## monoclinic Sc4SbTe4 [C2/m], -2% uniaxial strain parallel to [001]
DFT-HSE06 results
cell volume per atom: 27 Å³/atom

## tetragonal PdNi3Ge2 [P4mm]
DFT (LDA) results
cell volume per atom: 12 Å³/atom

## monoclinic Rb3CoRh2Se6 [C2/m]
DFT-r2SCAN results
cell volume per atom: 24 Å³/atom

## orthorhombic RbYAuTe3 [Cmcm]
r2SCAN+rVV10 results
cell volume per atom: 33 Å³/atom

## orthorhombic V13Fe3 [Amm2]
DFT-r2SCAN results
cell volume per atom: 13 Å³/atom

## cubic HfCuRhIn [F-43m]
DFT (LDA) results
cell volume per atom: 16 Å³/atom

## rhombohedral Y3Co7Ni2 [R-3m]
DFT-HSE06 results
remark: doubtful
cell volume per atom: 16 Å³/atom

## monoclinic Mn3Au4O8 [P2/m]
r2SCAN+U results
cell volume per atom: 12 Å³/atom

## orthorhombic CsAgSiC [Ama2]
MACE-MPA-0 (machine-learned potential) results
cell volume per atom: 36 Å³/atom

## tetragonal Rb2I3BrF2 [I4mm]
DFT-r2SCAN results
cell volume per atom: 34 Å³/atom

## triclinic Cd2SnGeAs2Sb2 [P1]
DFT-PBEsol results
cell volume per atom: 29 Å³/atom

## tetragonal ScPtPd2 [P4/mmm], at a pressure of 15 GPa
AM05 results
cell volume per atom: 14 Å³/atom